Calculated properties

When full-Heusler ScPd₂Sn is calculated with derived from VASP (r2SCAN) and from the RPA on formation and cohesion (on r2SCAN's orbitals), the excess of the RPA's formation energy over the functional's is -0.063 eV per atom.